cubic antiperovskite Mg$_3$AsN by DFT (r2SCAN) => net magnetization 0.00 Bohr magnetons per atom
Bi2Al4O9 in Pbam, interstitial O, in the growth that favours it most by r²SCAN with HSE06 band edges (remark: further charges may be stable) => formation energy with the Fermi level at midgap 1.30 eV
Fd-3m LaPt2(100) on I4/mmm Mn3Ga(001) by r²SCAN+rVV10 => work per unit area to separate the interface into two free surfaces 3.61 J/m^2, minimum distance across the interface d$_{min}$ 2.64 Å, work function of the film minus that of the substrate -0.353 eV
Co$_3$Ni$_2$Rh$_2$ in C2/m, monoclinic by r²SCAN with spin–orbit coupling => Ni orbital moment for magnetization along the b axis 0.051 μ_B
Y$_2$MgPd$_4$Ge$_3$ in P$\bar{4}$m2, tetragonal by DFT (r2SCAN) => bulk modulus 115 GPa
MnFeGe$_2$ in P4/mmm, tetragonal, in the unit cell of MnFeSi$_2$ by DFT (r2SCAN) => c$_{12}$ 276.5 GPa, c$_{13}$ 261.7 GPa, c$_{33}$ 523.0 GPa, c$_{44}$ 98.22 GPa, highest spin magnetic moment among all atomic sites 0.954 μ_B, VRH Poisson's ratio 0.355
BaAsO$_3$ in P1, triclinic by DFT (r2SCAN) => elastic stiffness constant C$_{45}$ -6.1 GPa, elastic stiffness constant C$_{46}$ 2.4 GPa, elastic stiffness constant C$_{56}$ 1.4 GPa
Mg8ZnN6 in P63/mcm by GW (G0W0 from r²SCAN) => computed smallest direct gap 2.62 eV, renormalisation factor Z at the valence-band maximum 0.74, quasiparticle weight at the conduction band minimum 0.80, computed band gap in the presence of spin-orbit coupling 2.62 eV, computed E$_g$^dir (with SOC) 2.62 eV
Sr$_2$ZnP$_2$ in Ibam, orthorhombic, Cr$_{Zn}$ defect, under the most favorable growth conditions for the defect by r²SCAN+rVV10 with HSE06 band edges (remark: further charges may be stable) => formation energy with the Fermi level at midgap 0.45 eV
SrAg$_2$TeSe in P3m1, trigonal by hybrid DFT (HSE06) => electronic contribution to the dielectric constant 7.04, refractive index 2.65, birefringence magnitude 0.029, sub-bandgap reflectance 0.205, electronic contribution to the polarizability 21.2 Å³ per formula unit
Hf$_3$Se$_4$ in P6$_3$/m, hexagonal by DFT (r2SCAN) => position of the reflectivity dip 540 nm, R$_{min}$ at the reflectivity dip 23 %
Zn$_{0.375}$Cd$_{0.625}$S$_{0.6875}$Te$_{0.3125}$/Zn$_{0.125}$Cd$_{0.875}$S$_{0.625}$Se$_{0.375}$ heterostructure, strained to InP (110) by HSE06 with spin–orbit coupling => band offset CBM(second layer) − CBM(first layer) -0.237 eV, band offset VBM(first layer) − VBM(second layer) 0.567 eV, computed bandgap of the first layer 1.497 eV, computed bandgap of the second layer 1.827 eV
Sr$_3$Zn$_2$Sn$_4$ in C2/m, monoclinic by DFT (r2SCAN) => mean Bader effective charge Q$_B$ of Sr 1.39 e, mean Bader effective charge Q$_B$ of Zn -0.25 e, mean Bader effective charge Q$_B$ of Sn -0.92 e
Ga2Se3 in Pnma by rVV10 => E$_f$ -0.45 eV atom⁻¹; vs measured: Ga2Se3 (phase not stated): formation enthalpy = -406 kJ/mol
Ag$_4$CdSi$_2$S$_7$ in Cc, monoclinic, V$_{Si}$ defect, Wyckoff position 4a (0.14, 0.19, 0.72) by r²SCAN with HSE06 band edges => (1+/0) charge transition level above the VBM 0.47 eV, (1+/0) charge transition level below the CBM 1.91 eV
PrRh3B in Pm-3m by DFT (r2SCAN) => mean Bader atomic volume of praseodymium 17.1 Å^3, mean Bader atomic volume of rhodium 17.5 Å^3, mean Bader atomic volume of boron 7.0 Å^3
Ra$_2$ZrSnO$_6$ in Fm$\bar{3}$m, cubic, (001) plane strained biaxially by +2% by DFT (PBEsol) => lowest optical phonon frequency at Γ (imaginary shown as negative) 84.99 cm^-1, direction-averaged optical dielectric constant 4.835, mean long-wavelength refractive index 2.199, birefringence n$_∥$ − n$_⊥$ relative to the optic axis -0.001
Ni$_2$Ge$_3$O$_8$ in C2/m, monoclinic by hybrid DFT (HSE06) => max. abs. magnetic moment per Ni atom (within atomic spheres) 1.70 μ_B
CoPd5 in P-6m2, +1.6% biaxial strain in the (0001) plane, other dimensions held by DFT (PBEsol) (remark: doubtful) => MAE per atom (> 0 for easy axis) 0.078 meV per atom, magneto-crystalline anisotropy energy (MAE) per volume (positive values favour an easy axis) 0.862 MJ/m³
(100)-oriented inverse trirutile V$_2$WO$_6$ surface, terminated by 3 O over V$_2$W by r²SCAN+U => surface energy γ 1.25 J/m^2
Hf$_2$Ti$_2$SSe$_7$ in P3m1, trigonal by DFT (r2SCAN) (remark: doubtful: the average over energy may be far from the value at the Fermi level itself, and can even change the other way) => near-Fermi-level density of states (DOS, window half-width ≈ 0.4 eV) 0.189 states/eV per atom
lanthanum dititanate (La$_2$Ti$_2$O$_7$) in P2$_1$, monoclinic, O$_{i}$ defect, under the most favorable growth conditions for the defect by r²SCAN with HSE06 band edges => formation energy at the VBM for charge state 0 1.87 eV, formation energy at the VBM for charge state -1 5.09 eV, formation energy at the VBM for charge state -2 6.91 eV
Cs3KMg2I8 in P-3m1 by r²SCAN+rVV10 => Cs 5p orbital occupancy per atom 6.0, VBM-referenced center of mass of the occupied Cs 5p partial DOS -7.37 eV, K 3p orbital occupancy per atom 6.0, VBM-referenced center of mass of the occupied K 3p partial DOS -12.69 eV, I 5p orbital occupancy per atom 5.7, VBM-referenced center of mass of the occupied I 5p partial DOS -0.90 eV
Cu$_2$CdO$_4$ in I4$_1$/amd, tetragonal, electron transport by r²SCAN with spin–orbit coupling (remark: The undoped crystal's own electrons and holes change the coefficient by 10 μV/K or more up to 10¹⁸ per cm³ at 600 K and up to 10¹⁹ at 900 K, and the second set's often at heavier doping and lower temperature too. Those values hang on the gap, and on giving electrons and holes the same relaxation time. r2SCAN usually makes a gap too narrow. HSE06 gives these bands a gap of 2.40 eV) => Seebeck coefficient at 600 K and a carrier concentration of 1e+18 cm⁻³ -651 μV/K, Seebeck coefficient at 600 K and a carrier concentration of 1e+19 cm⁻³ -556 μV/K, Seebeck coefficient at 600 K and a carrier concentration of 1e+20 cm⁻³ -360 μV/K, Seebeck coefficient at 600 K and a carrier concentration of 1e+21 cm⁻³ -171 μV/K